KTa3S6 (P-62m, hexagonal) / r2SCAN, for the best-conducting or the mean polarisation / interband onset energy (interband ε₂ = 1, best-conducting or average polarisation): 2.40 eV / lowest plasmon energy ħω_p (highest-conductivity or averaged polarization): 1.11 eV
4H-Ag (P63/mmc, hexagonal), (0001) in-plane biaxial strain of -4.5% / DFT-LDA / density of electronic states g(E) within roughly 0.2 eV on either side of the Fermi level: 0.253 states/eV per atom / mean magnitude of the group velocity on the Fermi surface: 14.28 10⁵ m/s / direction-averaged in-plane stress σip (positive for tension): -16.72 GPa
In2PBr (Pmn21) / PBE+D3(BJ) / a-axis lattice constant: 3.853 Å / lattice parameter b: 11.14 Å / c: 5.476 Å / mass per unit volume: 4.810 g/cm^3 / average nearest-neighbor distance ⟨dNN⟩: 2.662 Å / average layer-to-layer distance: 11.14 Å
Cs4NiO5 (P-1, triclinic) / r2SCAN+U (remark: the magnetic order is undecided) / largest atom-resolved magnetic moment: 0.83 μ_B / Js: 0.05 T / E(lowest non-FM order) − E(FM): 0.0 meV per magnetic atom
EuIrZn2 (Cmcm) / DFT (r2SCAN) / mass per unit volume: 10.11 g/cm^3 / ΔE vs. competing phases: 30 meV atom⁻¹ / E_coh per atom: 3.49 eV/atom / N(EF): 0.68 per eV per atom
LuPaO4 (I41/amd) / DFT (r2SCAN) / mass per unit volume: 10.37 g/cm^3 / ΔE vs. competing phases: -126 meV atom⁻¹ / E_coh per atom: 7.66 eV/atom
K3Cr4F12 (R-3, rhombohedral) / r2SCAN+U / largest atom-resolved magnetic moment: 3.10 μ_B / Js: 0.64 T / E(lowest non-FM order) − E(FM): 12.6 meV per magnetic atom
NbMoCN (P3m1, trigonal) / AM05 / cell volume per atom: 10.5 Å³ per atom